Computed values

At the isotropic Eliashberg theory in r²SCAN level, Hf2TcAl (Fm-3m) shows an isotropic Migdal–Eliashberg critical temperature of 0.0 K.